At the r2SCAN level, Mo2TiSi6 (space group C222, #21) shows a formation energy of -0.47 eV atom⁻¹.

According to r²SCAN+rVV10, corrected for spin-orbit coupling, kyawthuite (bismuth antimonate) (space group C2/c, #15) has a formation energy of -1.51 eV atom⁻¹.

At the r2SCAN level, Au2Ho5Sb (space group I4/mcm, #140) shows a formation energy of -0.89 eV atom⁻¹.

According to r2SCAN, Ga3Nb2Sc4N3 (space group C2/c, #15) has a formation energy of -1.24 eV atom⁻¹.

At the r²SCAN+rVV10 level, CaTlGeBr5 (space group C2/c, #15) shows a formation energy of -1.26 eV atom⁻¹.

At the r2SCAN level, Pd12Bi3Sb (space group P4/mmm) shows a formation energy of -0.24 eV atom⁻¹.

According to r²SCAN+rVV10, TmNa2SbSe4 (space group P2/m, #10) has a formation energy of -1.36 eV atom⁻¹.

At the r²SCAN+D3(BJ) level, BiN2F5 (space group Immm, #71) shows a formation energy of -1.46 eV atom⁻¹.